DFT results

| formula | space group | functional | result |
|---|---|---|---|
| tetragonal LaMnRuC2 | I-4m2 | r2SCAN meta-GGA | electric field gradient (EFG) Vzz at lanthanum nuclei -14.3 ×10²¹ V/m²; La quadrupolar asymmetry parameter ηQ 0.00; magnitude of CQ(La) 71.3 MHz; max. NQR freq. (La) 15.3 MHz; electric field gradient (EFG) Vzz at manganese nuclei 5.95 ×10²¹ V/m²; Mn quadrupolar asymmetry parameter ηQ 0.00 |
| monoclinic Y20Ge12C | P2/m | r2SCAN meta-GGA | electric field gradient (EFG) Vzz at carbon nuclei -0.08 ×10²¹ V/m²; C quadrupolar asymmetry parameter ηQ 0.15 |
| rhombohedral Fe3Rh4Zn | R-3m | r2SCAN meta-GGA | electric field gradient (EFG) Vzz at zinc nuclei 0.39 ×10²¹ V/m²; Zn quadrupolar asymmetry parameter ηQ 0.00; magnitude of CQ(Zn) 1.14 MHz; max. NQR freq. (Zn) 0.342 MHz |
| tetragonal ZnSnSb2 | P-4m2 | r²SCAN+rVV10 | electric field gradient (EFG) Vzz at zinc nuclei 0.67 ×10²¹ V/m²; Zn quadrupolar asymmetry parameter ηQ 0.00; magnitude of CQ(Zn) 1.98 MHz; max. NQR freq. (Zn) 0.593 MHz; electric field gradient (EFG) Vzz at tin nuclei -1.22 ×10²¹ V/m²; Sn quadrupolar asymmetry parameter ηQ 0.00 |
| Cs2Ce2MgSe6 | C2/m | r²SCAN+rVV10 | electric field gradient (EFG) Vzz at magnesium nuclei -0.124 ×10²¹ V/m²; Mg quadrupolar asymmetry parameter ηQ 0.69; magnitude of CQ(Mg) 0.597 MHz; max. NQR freq. (Mg) 0.166 MHz |
| monoclinic Na3Ag2Sn4 | C2/m | r2SCAN meta-GGA | electric field gradient (EFG) Vzz at silver nuclei 13.7 ×10²¹ V/m²; Ag quadrupolar asymmetry parameter ηQ 0.09 |
| monoclinic K2TbYSe4 | P2/m | r²SCAN+rVV10 | electric field gradient (EFG) Vzz at yttrium nuclei 1.06 ×10²¹ V/m²; Y quadrupolar asymmetry parameter ηQ 0.03 |
| SrY2In2 | P4/mbm | r2SCAN meta-GGA | electric field gradient (EFG) Vzz at strontium nuclei 5.94 ×10²¹ V/m²; Sr quadrupolar asymmetry parameter ηQ 0.00; magnitude of CQ(Sr) 43.8 MHz; max. NQR freq. (Sr) 7.31 MHz; electric field gradient (EFG) Vzz at yttrium nuclei -4.75 ×10²¹ V/m²; Y quadrupolar asymmetry parameter ηQ 1 |
| Ra2Cu2CmNbO8 | P4/mmm | r²SCAN+U | electric field gradient (EFG) Vzz at radium nuclei 6.91 ×10²¹ V/m²; Ra quadrupolar asymmetry parameter ηQ 0.00; electric field gradient (EFG) Vzz at copper nuclei -10.9 ×10²¹ V/m²; Cu quadrupolar asymmetry parameter ηQ 0.01; magnitude of CQ(Cu) 57.8 MHz; max. NQR freq. (Cu) 28.9 MHz |
| orthorhombic Rb2SrCl4 | Pbam | r²SCAN+rVV10 | electric field gradient (EFG) Vzz at rubidium nuclei -2.63 ×10²¹ V/m²; Rb quadrupolar asymmetry parameter ηQ 0.99; magnitude of CQ(Rb) 8.49 MHz; max. NQR freq. (Rb) 4.89 MHz; electric field gradient (EFG) Vzz at strontium nuclei 4.46 ×10²¹ V/m²; Sr quadrupolar asymmetry parameter ηQ 0.68 |
| trigonal Cu2GeS3 | P31m | r2SCAN meta-GGA | electric field gradient (EFG) Vzz at germanium nuclei -6.98 ×10²¹ V/m²; Ge quadrupolar asymmetry parameter ηQ 0.00; magnitude of CQ(Ge) 33.1 MHz; max. NQR freq. (Ge) 5.52 MHz |
| C10H18OS4 | P21 | r²SCAN+rVV10 | electric field gradient (EFG) Vzz at oxygen nuclei -18.0 ×10²¹ V/m²; O quadrupolar asymmetry parameter ηQ 0.33; magnitude of CQ(O) 11.1 MHz; max. NQR freq. (O) 3.28 MHz |
| LiPu4O12 | P-1 | r²SCAN+U | electric field gradient (EFG) Vzz at lithium nuclei -0.36 ×10²¹ V/m²; Li quadrupolar asymmetry parameter ηQ 0.62; magnitude of CQ(Li) 0.351 MHz; max. NQR freq. (Li) 0.186 MHz |
| BaLaCu2Sb2 | P-3m1 | r²SCAN+rVV10 | electric field gradient (EFG) Vzz at barium nuclei -4.62 ×10²¹ V/m²; Ba quadrupolar asymmetry parameter ηQ 0.00; magnitude of CQ(Ba) 26.4 MHz; max. NQR freq. (Ba) 13.2 MHz; electric field gradient (EFG) Vzz at lanthanum nuclei 0.44 ×10²¹ V/m²; La quadrupolar asymmetry parameter ηQ 0.00 |
| orthorhombic Zr2TaAl | Pmmm | r2SCAN meta-GGA | electric field gradient (EFG) Vzz at zirconium nuclei 0.92 ×10²¹ V/m²; Zr quadrupolar asymmetry parameter ηQ 0.71; magnitude of CQ(Zr) 3.93 MHz; max. NQR freq. (Zr) 1.09 MHz; electric field gradient (EFG) Vzz at tantalum nuclei -17.8 ×10²¹ V/m²; Ta quadrupolar asymmetry parameter ηQ 0.54 |
| CoGe4 | I4/mmm | r2SCAN meta-GGA | electric field gradient (EFG) Vzz at cobalt nuclei 1.58 ×10²¹ V/m²; Co quadrupolar asymmetry parameter ηQ 0.02; magnitude of CQ(Co) 16.1 MHz; max. NQR freq. (Co) 3.45 MHz; electric field gradient (EFG) Vzz at germanium nuclei 8.55 ×10²¹ V/m²; Ge quadrupolar asymmetry parameter ηQ 0.33 |
| C15H14F2N2O | P21212 | r²SCAN+rVV10 | electric field gradient (EFG) Vzz at oxygen nuclei -12.1 ×10²¹ V/m²; O quadrupolar asymmetry parameter ηQ 0.91; magnitude of CQ(O) 7.48 MHz; max. NQR freq. (O) 2.01 MHz; electric field gradient (EFG) Vzz at nitrogen nuclei -9.37 ×10²¹ V/m²; N quadrupolar asymmetry parameter ηQ 0.27 |
| hexagonal ScAgZn4 | P6/mmm | r2SCAN meta-GGA | electric field gradient (EFG) Vzz at zinc nuclei 4.99 ×10²¹ V/m²; Zn quadrupolar asymmetry parameter ηQ 0.00; magnitude of CQ(Zn) 14.7 MHz; max. NQR freq. (Zn) 4.41 MHz |
| orthorhombic LaRhPd | Imma | r2SCAN meta-GGA | electric field gradient (EFG) Vzz at lanthanum nuclei 0.62 ×10²¹ V/m²; La quadrupolar asymmetry parameter ηQ 0.84; magnitude of CQ(La) 3.07 MHz; max. NQR freq. (La) 0.608 MHz; electric field gradient (EFG) Vzz at rhodium nuclei -8.88 ×10²¹ V/m²; Rh quadrupolar asymmetry parameter ηQ 0.00 |
| MnNbRhSe4 | Cm | r2SCAN meta-GGA | electric field gradient (EFG) Vzz at manganese nuclei -3.14 ×10²¹ V/m²; Mn quadrupolar asymmetry parameter ηQ 0.89; magnitude of CQ(Mn) 25.1 MHz; max. NQR freq. (Mn) 6.76 MHz; electric field gradient (EFG) Vzz at rhodium nuclei -12.3 ×10²¹ V/m²; Rh quadrupolar asymmetry parameter ηQ 0.17 |
| monoclinic Sc4CN | P2/m | r2SCAN meta-GGA | electric field gradient (EFG) Vzz at carbon nuclei 0.61 ×10²¹ V/m²; C quadrupolar asymmetry parameter ηQ 0.33; electric field gradient (EFG) Vzz at nitrogen nuclei -0.57 ×10²¹ V/m²; N quadrupolar asymmetry parameter ηQ 0.76; magnitude of CQ(N) 0.284 MHz; max. NQR freq. (N) 0.266 MHz |
| FrSF5 | Pnma | r2SCAN meta-GGA | electric field gradient (EFG) Vzz at francium nuclei 7.88 ×10²¹ V/m²; Fr quadrupolar asymmetry parameter ηQ 0.72; electric field gradient (EFG) Vzz at sulfur nuclei -13.8 ×10²¹ V/m²; S quadrupolar asymmetry parameter ηQ 0.00; magnitude of CQ(S) 23.1 MHz; max. NQR freq. (S) 11.6 MHz |
| CaPtZn | Pnma | r2SCAN meta-GGA | electric field gradient (EFG) Vzz at calcium nuclei 1.11 ×10²¹ V/m²; Ca quadrupolar asymmetry parameter ηQ 0.39; magnitude of CQ(Ca) 1.09 MHz; max. NQR freq. (Ca) 0.231 MHz; electric field gradient (EFG) Vzz at zinc nuclei 2.71 ×10²¹ V/m²; Zn quadrupolar asymmetry parameter ηQ 0.65 |
| orthorhombic Sc2PtZn2 | Cmmm | r2SCAN meta-GGA | electric field gradient (EFG) Vzz at scandium nuclei 1.98 ×10²¹ V/m²; Sc quadrupolar asymmetry parameter ηQ 0.51; magnitude of CQ(Sc) 10.5 MHz; max. NQR freq. (Sc) 2.19 MHz; electric field gradient (EFG) Vzz at zinc nuclei 8.54 ×10²¹ V/m²; Zn quadrupolar asymmetry parameter ηQ 0.12 |